Computed values

Compound, Space group, Method, Result
NbFeSb, F-43m, LDA, unit cell volume (12 atoms) 200.0 Å³
SbTeI, C2/m, r2SCAN, unit cell volume 453.1 Å³; number of formula units Z 4
ScZrIr2, Fm-3m, PBEsol, unit cell volume 271.0 Å³; number of atoms in the cell 16
Bi2Se3, Fddd, r2SCAN+D4, unit cell volume (Z = 16) 2480 Å³; volume per atom 31.00 Å³
RbAlP, C2/m, r2SCAN+rVV10, unit cell volume 304.4 Å³; number of formula units Z 4
ordered Zr0.2Ti0.8C, I4/m, GFN1-xTB (tight binding), unit cell volume 204.0 Å³; number of atoms in the cell 20
Rb2OsF6, Fm-3m, r2SCAN, unit cell volume (36 atoms) 635.5 Å³
LuAu3Sc2O6, P6_3/mcm, r2SCAN, unit cell volume 346.1 Å³; number of atoms in the cell 24; volume per atom 14.42 Å³
Ba2TlNbO6, I4/m, r2SCAN0+SOC, unit cell volume 292.2 Å³; number of atoms in the cell 20
La2Ag3InAl4, P-4m2, r2SCAN, unit cell volume 218.5 Å³; number of formula units Z 1
Sc2Co3Si5, C2/c, r2SCAN, unit cell volume (Z = 4) 542.0 Å³
Ga3Al2As2Sb3, R3m, SevenNet-0 (machine-learned potential), unit cell volume (hexagonal axes) 817.1 Å³; number of atoms in the cell 30
TiTa2Mo5, I4/mmm, EAM (force field), unit cell volume 260.8 Å³; number of atoms in the cell 16
CuAgIn2S4, I-4, r2SCAN, unit cell volume (16 atoms) 365.3 Å³; volume per atom 22.83 Å³
W2MoS9, Cmmm, PBEsol, unit cell volume 654.4 Å³; number of formula units Z 2
RbLi3Br4, I-42m, r2SCAN, unit cell volume 453.0 Å³; number of formula units Z 2; volume per atom 28.31 Å³